First-principles data

Within r2SCAN+U, KLiMn2Si4O12 (C2/m) is found to have a cell volume of 472.4 Å³ and a number of atoms in the cell of 40.
Hf3ZrSi4O16 (P-4m2) was studied in r2SCAN, where its cell volume (24 atoms) equals 259.7 Å³.
La5Rh3Se2 (Cmmm) was studied in r2SCAN, where its cell volume (20 atoms) equals 530.4 Å³.
Within HISS, Cu5Ge (C2/m) is found to have a cell volume of 148.5 Å³, a number of atoms in the cell of 12 and a volume per atom of 12.37 Å³.
Within Stillinger-Weber (force field), HgZnTe2 (R3m) is found to have a cell volume (hexagonal axes, 12 atoms) of 370.5 Å³.
Within r2SCAN+rVV10, Nb3N2 (P63/mmc) is found to have a cell volume of 123.9 Å³ and a number of formula units Z of 2.
Within r2SCAN, Ag4MoTe4 (I-42m) is found to have a cell volume (18 atoms) of 536.2 Å³ and a volume per atom of 29.79 Å³.
cadmium iodide (R-3m) was studied in PBE+D3(BJ), where its cell volume (hexagonal axes) equals 320.2 Å³ and its number of formula units Z equals 3.
Within SevenNet-0 (machine-learned potential), TaNbRu3Co3 (P4mm) is found to have a cell volume of 108.3 Å³ and a number of atoms in the cell of 8.
HfCuGa (P6_3mc) was studied in r2SCAN, where its cell volume equals 96.60 Å³ and its number of atoms in the cell equals 6.
Within r2SCAN, Rh2BH (P6_3/mmc) is found to have a cell volume (8 atoms) of 73.52 Å³.
Y2HfZrSb2 (Immm) was studied in GAM, where its cell volume equals 302.6 Å³ and its number of formula units Z equals 2.
Within r2SCAN, zinc-blende indium nitride is found to have a cell volume (8 atoms) of 125.0 Å³.
InSbSeTe2 (C2/m) was studied in HSE06+D3(BJ), where its cell volume (Z = 4) equals 566.3 Å³.
Within r2SCANh, SrCu2As2 (I4/mmm) is found to have a cell volume of 188.2 Å³ and a number of formula units Z of 2.
CsCu3O2 (P-3m1) was studied in r2SCAN, where its cell volume (6 atoms) equals 126.2 Å³ and its volume per atom equals 21.03 Å³.
Within WC, Ba2MnH7 (Cm) is found to have a cell volume (Z = 2) of 256.1 Å³ and a volume per atom of 12.81 Å³.
Within LDA, Mg2PbZnSe4 (I-42m) is found to have a cell volume of 430.2 Å³ and a number of formula units Z of 2.
Zn2ZrTiO6 (C2/m) was studied in r2SCAN+D3(BJ), where its cell volume (20 atoms) equals 246.2 Å³.
CaYAgIn (F-43m) was studied in OFR2, where its cell volume (16 atoms) equals 400.6 Å³.
GaInO3 (R-3) was studied in MACE-MPA-0 (machine-learned potential), where its cell volume (hexagonal axes, 30 atoms) equals 346.2 Å³ and its volume per atom equals 11.54 Å³.
Within PBE, Ti7Ag3Al4 (P4mm) is found to have a cell volume of 232.3 Å³ and a number of formula units Z of 1.
Within PBE, YMgAl (Imma) is found to have a cell volume of 273.8 Å³ and a number of atoms in the cell of 12.
CdTl4Sb4Se (R3m) was studied in vdW-DF2, where its cell volume (hexagonal axes) equals 1246 Å³ and its number of atoms in the cell equals 30.
Within rev-vdW-DF2, W3TiSe5Te3 (P3m1) is found to have a cell volume (12 atoms) of 271.7 Å³.
SnIBr2 (C2/m) was studied in MACE-MPA-0+D3(BJ) (machine-learned potential), where its cell volume (16 atoms) equals 684.1 Å³.
Within PBEsol, D022-TiNi3 is found to have a cell volume (Z = 2) of 90.47 Å³ and a volume per atom of 11.31 Å³.
Mg3CdS4 (Pm) was studied in HSEsol, where its cell volume equals 183.0 Å³ and its number of atoms in the cell equals 8.
Within SevenNet-0+D3(BJ) (machine-learned potential), La2ScAlO6 (C2/m) is found to have a cell volume (20 atoms) of 241.0 Å³.
Within PBEsol, IrNi6Cu (P4/mmm) is found to have a cell volume of 87.83 Å³, a number of atoms in the cell of 8 and a volume per atom of 10.98 Å³.
Within r2SCAN, MoPt3 (Pm-3m) is found to have a cell volume of 61.64 Å³ and a number of atoms in the cell of 4.
In2Ga2PAs3 (R3m) was studied in PET-OMat-S (machine-learned potential), where its cell volume (hexagonal axes) equals 622.3 Å³, its number of formula units Z equals 3 and its volume per atom equals 25.93 Å³.